CaIn6Sn2 (Fmmm) | r2SCAN meta-GGA | total magnetic moment 0.00 μB/formula unit